Calculated properties

r²SCAN run on Zr₂HfCa₃N₆ [C2/m] finished: per-axis rms displacement of Ca atoms from equilibrium at 0 K = 0.043 Å, per-axis rms displacement of Hf atoms from equilibrium at 0 K = 0.028 Å, per-axis rms displacement of Zr atoms from equilibrium at 0 K = 0.033 Å, per-axis rms displacement of N atoms from equilibrium at 0 K = 0.053 Å
rev-vdW-DF2 run on HgN3 [P21/c], at 0.5 GPa finished: orientationally averaged effective hole mass (harmonic average) = 0.720 m0
r²SCAN run on Al₄CdAs₄S [Cm] finished: heat of formation = -0.6 eV atom⁻¹
r²SCAN+rVV10 run on Zn₅TeSe₄ [I-4m2] finished: mass per unit volume = 5.42 g cm⁻³, signed distance to the hull of all other phases (positive above) = 14 meV/atom, cohesive energy of the solid = 2.91 eV atom⁻¹
r²SCAN run on Cs₂TiSnW₂O₁₆As₂ [P1] finished: net magnetization = 0.0 μB/atom
r²SCAN+rVV10 run on In₅BrCl₄ [I4/m] finished: valence-band hole effective mass within the ab plane = 2.4 m0, hole effective mass along the c axis = 0.21 m0
HSE run on β-Ga₂O₃ [C2/m], Al_Ga finished: net magnetic moment of the defect with charge 0 = 0 Bohr magnetons
r²SCAN run on KYbP₂O₇·2H₂O [P2₁/c] finished: 3p orbital population per K atom (occupied states) = 6.0, occupied K 3p band centre relative to the VBM = -11.11 eV, 5d orbital population per Yb atom (occupied states) = 1.2, occupied Yb 5d band centre relative to the VBM = -3.64 eV, 4f orbital population per Yb atom (occupied states) = 13, occupied Yb 4f band centre relative to the VBM = -1.21 eV
HSE run on SnRb₂Br₃Cl [Immm] finished: theoretical bandgap = 1.6 eV
r²SCAN with HSE06 band edges run on tilasite (CaMgAsO₄F), V_Mg finished: charge-state transition level (-/2-) referenced to the VBM = 2.26 eV, charge-state transition level (-/2-) under the CBM = 4.06 eV
r²SCAN+SOC run on In₂Cu₂B [Immm] finished: density of states within about 0.2 eV of the Fermi energy = 0.341 states/eV per atom
r²SCAN run on NpCu4Al8 [I4/mmm], (100) surface, ending in NpAl4 over Al finished: work function φ = 4.0 eV
HSE run on baddeleyite (ZrO₂), Ca_Zr–Mg_Zr pair (remark: shallow levels aren't counted) finished: minimum stable charge = -4 e
r²SCAN run on Pt₂FeV₂ [C2/m] finished: volume-specific absorption cross-section σ_abs/V of a small sphere in H₂O (400–700 nm) = 11 μm²/μm³, volume-specific absorption cross-section σ_abs/V of a small sphere in H₂O (700–1350 nm) = 3.8 μm²/μm³
HSE run on Pt₃Fe₂Mn₅ [P4/mmm], keeping the Mn₅Fe₂Ni₃ lattice finished: theoretical bandgap = 0.0 eV
r²SCAN run on In₂Au₄CuLa [R-3m] finished: hyperbolic spectral bandwidth Δ(ħω) = 0.00 eV, average interband ε₂ between 800 and 2500 nm = 41